compound & functional & remark & result \\
\hline
RbAlF4(100)/CdTe(110) heterostructure & r²SCAN+rVV10 with HSE06 band edges & - & valence-band edge of RbAlF4 above that of CdTe -4.84 eV; conduction-band edge of RbAlF4 above that of CdTe 3.53 eV \\
Imm2 SrSi6N8(010) on Pbcm PbO(100) & r²SCAN+rVV10 with HSE06 band edges & - & valence-band edge of SrSi6N8 above that of PbO -1.03 eV; conduction-band edge of SrSi6N8 above that of PbO 0.51 eV \\
Mg2PN3(100)/ZnSnF6(11-20) heterostructure & r²SCAN+rVV10 with HSE06 band edges & - & valence-band edge of Mg2PN3 above that of ZnSnF6 5.04 eV; conduction-band edge of Mg2PN3 above that of ZnSnF6 3.87 eV \\
BeTe(110)/AlInAs2(100) [zincblende (110)] heterostructure, fit 2 & r²SCAN+rVV10 & not checked against measurements & valence-band edge of BeTe above that of AlInAs2 -0.15 eV; conduction-band edge of BeTe above that of AlInAs2 0.75 eV \\